First-principles data

When cubic ScIr2In [Fm-3m] (using the ScNi2In cell parameters) is calculated with TPSS, the D(E) averaged from about 0.2 eV below to about 0.2 eV above EF is 0.122 states/eV per atom.

When tetragonal Ti5Co [P4/mmm] is calculated with PBEsol+SOC, the D(E) averaged from about 0.2 eV below to about 0.2 eV above EF is 1.291 states/eV per atom, the largest local magnetic moment (spin contribution) is 0.373 Bohr magnetons and the largest absolute orbital contribution to an atom's magnetic moment is 0.014 Bohr magnetons.

We ran r²SCAN on monoclinic B4N2AsP [Pm] and found that its D(E) averaged from about 0.2 eV below to about 0.2 eV above EF is 0.012 states/eV per atom.

When hexagonal Ni2Sn3 [P63/mmc] is calculated with LDA, the D(E) averaged from about 0.2 eV below to about 0.2 eV above EF is 0.330 states/eV per atom.